With DFT-r2SCAN, we obtain for intermetallic V4Cr3Fe (P4/mmm, No. 123) a plasma frequency ωp of 4.83 eV, a root mean square (RMS) electron velocity on the Fermi surface of 4.23 ×10⁵ m/s, a bulk resistivity × electron mean free path of 10.2 ×10⁻¹⁶ Ω m², a lowest Drude plasma frequency of 4.71 eV, a plasma frequency along the direction where it is highest of 5.06 eV and a ρλ product along the best axis of 9.93 ×10⁻¹⁶ Ω m².

Calculations on BaLaIn (P4/nmm) with DFT-r2SCAN yield a real permittivity ε′ at 633 nm of 0.28 and an imaginary permittivity ε″ at 633 nm of 15.

Calculations on S substituting for Br (site 2 of 2) in RbK2SbBr6 (R3) (1 in 18) with DFT-PBEsol yield a substitution energy E_sub of 2.31 eV.

Calculations on Fm-3m TiN(100) on I-42d AgAlSe2(101) with r2SCAN+rVV10 (remark: this method failed a lab check: work of separation) yield an interfacial work of separation of 0.963 J/m2.

Calculations on scandium indium nitride (Sc3InN4) (Cmmm, No. 65) with optB88-vdW yield a calculated bandgap of 0.80 eV.

With r2SCAN+rVV10, we obtain for intermetallic Ta2Co3Cu (R-3m, No. 166) (strained +6.75% in shear between [0001] and [1-100]) a mean density of states in a window of roughly ±0.2 eV centred on EF of 0.912 states/eV per atom, an energy relative to the unstrained structure of 20.25 meV atom⁻¹ and a shear stress σs of 7.824 GPa.

With DFT-r2SCAN, we obtain for the Cr_Cu defect in H6Cu3ZnO6Cl2 (P-3m1, No. 164) (1 in every 6 substituted) an a-axis lattice constant of 6.331 angstrom, a c of 5.737 angstrom, a mean dopant–neighbour distance over the 4 closest atoms of 1.979 angstrom and a volume change per atom of 1.606 %.

With DFT-r2SCAN, we obtain for Sr2OTe (P4/nmm, No. 129) a shear modulus μ of 19 GPa and an E-modulus of 51 GPa.

With PET-OMat-S (machine-learned potential), we obtain for intermetallic Nb3MoRu2 (Cmmm, No. 65) a Voigt–Reuss–Hill shear modulus of 83.33 GPa, a VRH Young's modulus of 222.3 GPa, a νH of 0.334, a speed of sound (longitudinal, polycrystalline) of 5.851 km s⁻¹, a S-wave velocity of the polycrystalline material of 2.921 km s⁻¹ and a θD from the mean sound velocity of 384.4 K.

Calculations on Cu2SnTe3 (Fdd2) with r2SCAN+rVV10 yield a resistivity–mean free path product along the worst axis of 761 ×10⁻¹⁶ Ω m².

With DFT-r2SCAN, we obtain for the intermetallic ZrAu (110) surface (P4/nmm, No. 129) (slab thickness = 12.4 Å) a mean density of states in a window of roughly ±0.2 eV centred on EF of 0.669 states/eV per atom.

Calculations on samarium zinc germanide (Sm2Zn6Ge3) (P-62m, No. 189) with DFT-r2SCAN yield a density of states at the Fermi energy of 0.13 per eV per atom.